{"compound": "B2 YIr", "space_group": "Pm-3m", "method": "r2SCAN", "dNN(Y–Ir) [Å]": 2.96}
{"compound": "monoclinic Np2ScK3Te6", "space_group": "C2/m, monoclinic", "method": "r2SCAN+rVV10", "dNN(Sc–Te) [Å]": 2.99, "dNN(Np–Te) [Å]": 3.15, "dNN(K–Te) [Å]": 3.45}
{"compound": "orthorhombic AmAl2Se4", "space_group": "Cccm, orthorhombic", "method": "r2SCAN+rVV10", "dNN(Al–Se) [Å]": 2.38, "dNN(Am–Se) [Å]": 3.18}
{"compound": "h-RuHfP", "method": "r2SCAN", "dNN(Ru–P) [Å]": 2.46, "dNN(Hf–P) [Å]": 2.66}
{"compound": "rhombohedral MgCe3Rb3Se8", "space_group": "R-3m, rhombohedral", "method": "r2SCAN+rVV10", "dNN(Mg–Se) [Å]": 2.83, "dNN(Ce–Se) [Å]": 2.88, "dNN(Rb–Se) [Å]": 3.40}
{"compound": "trigonal Ni2CoTi3", "space_group": "P-3m1, trigonal", "method": "r2SCAN", "dNN(Ti–Ni) [Å]": 2.56, "dNN(Ti–Co) [Å]": 2.57}
{"compound": "rhombohedral PtSr3O6", "space_group": "R-3, rhombohedral", "method": "r2SCAN", "dNN(Pt–O) [Å]": 1.96, "dNN(Sr–O) [Å]": 2.46}
{"compound": "orthorhombic AgNi3Y4", "space_group": "Pmm2, orthorhombic", "method": "r2SCAN", "nearest-neighbour Ni–Ni distance [Å]": 2.63, "dNN(Ni–Ag) [Å]": 2.70, "dNN(Y–Ni) [Å]": 2.76}
{"compound": "monoclinic ErPN2", "space_group": "P21/m, monoclinic", "method": "r2SCAN", "dNN(P–N) [Å]": 1.61, "dNN(Er–N) [Å]": 2.28}
{"compound": "orthorhombic Cu5Pd6As", "space_group": "Immm, orthorhombic", "method": "r2SCAN", "dNN(Pd–As) [Å]": 2.52, "dNN(Pd–Cu) [Å]": 2.52}
{"compound": "RbNa2InBr6", "space_group": "R3", "method": "r2SCAN+rVV10", "dNN(In–Br) [Å]": 2.70, "dNN(Na–Br) [Å]": 2.87, "dNN(Rb–Br) [Å]": 3.26}
{"compound": "tetragonal Pd3Se2S", "space_group": "P42/mbc, tetragonal", "method": "r2SCAN", "dNN(Pd–S) [Å]": 2.33, "dNN(Pd–Se) [Å]": 2.45}